Computed values

1. germanium-I: PET-OMAD-S (machine-learned potential) cell volume V 182.4 Å³, number of atoms in the cell 8
2. Hf3Ga9Ge2 (P4/mmm): PBE cell volume V 251.0 Å³, number of atoms in the cell 14
3. Mg7SeSTe5 (Cm): WC cell volume V 862.1 Å³, number of atoms in the cell 28
4. CaPtAl4Si2 (R-3m): r2SCAN cell volume V (hexagonal axes, Z = 3) 469.7 Å³
5. KTlPb2Br6 (R3): B3PW91 cell volume V (hexagonal axes, 30 atoms) 1192 Å³
6. ZrPtGe (Pnma): PBEsol cell volume V 201.5 Å³, number of formula units Z 4
7. Sc2Pd4GaSn (R-3m): r2SCAN cell volume V (hexagonal axes) 401.0 Å³, number of atoms in the cell 24
8. scandium sesquisulfide (C2/m): HSE06 cell volume V (20 atoms) 424.8 Å³